First-principles data

GGA-PBEsol run on Sr2MgNbO6 (space group No. 12) finished: unit cell volume (Z = 2) = 253.1 Å³
PET-MAD-S 1.6 (machine-learned potential) run on TiTaVSi6 (space group No. 3) finished: unit cell volume = 121.6 Å³, number of formula units Z = 1
r2SCAN meta-GGA run on MgMnNi4Au2N2 (space group No. 139) (remark: not the ground state) finished: unit cell volume (Z = 2) = 235.0 Å³
r2SCAN meta-GGA run on BaZnOTe (space group No. 63) finished: unit cell volume (Z = 4) = 378.6 Å³
r2SCAN meta-GGA run on ScNb3S5 (space group No. 156) finished: unit cell volume = 160.4 Å³, number of atoms in the cell = 9, volume per atom = 17.82 Å³
GGA-PBE run on SmTeI (space group No. 59) finished: unit cell volume (Z = 2) = 275.8 Å³
r2SCAN meta-GGA run on Zr2CrAg (space group No. 123) finished: unit cell volume (4 atoms) = 74.22 Å³
GGA-PBEsol run on face-centered cubic cobalt metal finished: unit cell volume = 41.94 Å³, number of atoms in the cell = 4
r2SCAN meta-GGA run on NaMnO2 (space group I41/amd) finished: unit cell volume (32 atoms) = 337.9 Å³, volume per atom = 10.56 Å³
r2SCAN+U run on NbVF6 (space group No. 2) finished: unit cell volume (8 atoms) = 115.8 Å³
GGA-PBE run on Co4IrPtNi2Si8 (space group No. 8) finished: unit cell volume = 409.1 Å³, number of atoms in the cell = 32
r2SCAN meta-GGA run on YAlTeO6 (space group No. 149) finished: unit cell volume = 106.7 Å³, number of atoms in the cell = 9